r2SCAN+SOC gives CuRb2F4 in Cmce, no. 64 a spin magnetization of 0.10 T.

DFT-HSE06 gives C21H21NO in P1 a calculated energy gap of 3.5 eV.

MACE-MPA-0 (machine-learned potential) predicts that Pd2GaS3 in Cm has a compression modulus of 66 GPa.

r2SCAN+SOC gives CdZnTeSe in Cc an intrinsic Seebeck coefficient at 600 K with DOS scattering of -992 uV/K and an intrinsic Seebeck coefficient at 900 K with DOS scattering of -663 uV/K.

r2SCAN+rVV10 gives AgOF2 in C2, no. 5 a vibrational Helmholtz free energy at 50 K of 47 meV atom⁻¹, a vibrational Helmholtz free energy at 100 K of 42 meV atom⁻¹, a vibrational Helmholtz free energy at 200 K of 23 meV atom⁻¹, a vibrational Helmholtz free energy at 298 K of -6 meV atom⁻¹, a vibrational Helmholtz free energy at 600 K of -135 meV atom⁻¹ and a vibrational Helmholtz free energy at 1000 K of -363 meV atom⁻¹.

PET-OMat-S+D3(BJ) (machine-learned potential) predicts that PtSnHfSe6 in R3, no. 146 has a frequency of the lowest Γ-point optical mode (negative values denote imaginary frequencies) of 32.45 cm^-1.

DFT-r2SCAN gives MoZr2Ge6 in C222, no. 21 a cell volume per atom of 17 A^3/atom.

r2SCAN+rVV10 with HSE06 band edges gives La on Ba's site in Ba2AsSe3Br in Pnma (site 4c at 0.16 0.25 0.69) a trap level E_t − E_v (+/-) of 1.94 eV and a trap depth E_c − E_t (+/-) of 0.65 eV.

DFT-r2SCAN gives Al2Ni6Y3 in Im-3m, no. 229 a shear modulus G of 56 GPa and a tensile modulus of 144 GPa.

r2SCAN+rVV10 gives C10H16O4 in P21, no. 4 a mean Bader atomic volume of carbon of 7.7 Å³, a mean Bader atomic volume of hydrogen of 6.0 Å³ and a mean Bader atomic volume of oxygen of 15.6 Å³.

DFT-r2SCAN predicts that AlAuNb in P-6m2, no. 187 has a ΔE_f of -0.3 eV per atom.

DFT-HSE06 predicts that the point defect Nb_Ti in tetragonal lead titanium oxide (remark: further charges may be stable) has a zero-phonon line (ZPL) for hole capture at q = 0 of 2.52 eV, a Franck-Condon shift d_FC for capture of a hole by a center of charge 0 of 0.50 eV, a mean energy of the phonons coupled to hole capture by a centre of charge 0 of 86 meV, a lower bound on the HR factor for hole capture at charge 0 of 5.8, a classical activation energy for non-radiative capture of a hole by the defect with charge 0 of 2.05 eV and a luminescence band maximum for radiative capture of a hole by the defect with charge 0 of 2.02 eV.